rutile osmium dioxide by DFT-PBE -> unit cell volume (Z = 2) 65.34 Å³, volume per atom 10.89 Å³
Ba2TeCl2 (space group P-3m1) by r²SCAN+rVV10 -> unit cell volume (5 atoms) 183.1 Å³, volume per atom 36.61 Å³
rhombohedral GeCN₂ (space group R3̄m, No. 166) by r²SCAN+D4 -> unit cell volume (hexagonal axes, Z = 3) 158.0 Å³
tetragonal CsNbN₂ (space group I4̄2d, No. 122) by r²SCAN+rVV10 -> cell volume V (Z = 4) 333.6 Å³
monoclinic Tl₂ZnI₄ (space group P2₁, No. 4) by DFT-PBE -> cell volume (14 atoms) 604.2 Å³
alpha-bismuth telluride by GFN1-xTB (tight binding) -> unit cell volume (hexagonal axes) 453.4 Å³, number of atoms in the cell 15
trigonal SrBa₂F₆ (space group P3̄m1, No. 164) by DFT-PBEsol -> volume of the unit cell (9 atoms) 163.3 Å³, volume per atom 18.15 Å³
cubic perovskite potassium calcium fluoride by MS2 -> unit cell volume 87.31 Å³, number of atoms in the cell 5